First-principles data

When La3MoC3 (space group P63/m, No. 176) is calculated with r2SCAN, the unit cell volume (14 atoms) is 301.7 Å³.
We ran r2SCAN on WFe4Pt5 (space group P4/mmm, No. 123) and found that its unit cell volume is 142.1 Å³, its number of atoms in the cell is 10 and its volume per atom is 14.21 Å³.
We ran PET-MAD-S 1.6+D3(BJ) (machine-learned potential) on beryllium selenide (space group P-3m1, No. 164) and found that its unit cell volume is 72.30 Å³, its number of formula units Z is 2 and its volume per atom is 18.08 Å³.
We ran r2SCAN+rVV10 on Si2Bi2Se (space group R-3m, No. 166) and found that its unit cell volume (hexagonal axes, 15 atoms) is 396.3 Å³ and its volume per atom is 26.42 Å³.
When Ca2TiO4 (space group I4/mmm) is calculated with r2SCAN, the unit cell volume is 181.6 Å³, the number of atoms in the cell is 14 and the volume per atom is 12.97 Å³.
We ran B3LYP on baddeleyite (zirconium oxide) and found that its unit cell volume is 144.5 Å³ and its number of formula units Z is 4.
When BaAu2NbS4 (space group P1, No. 1) is calculated with r2SCAN, the unit cell volume (Z = 10) is 1934 Å³.
When NaSrPO4 (space group P61) is calculated with r2SCAN, the unit cell volume (42 atoms) is 585.5 Å³ and the volume per atom is 13.94 Å³.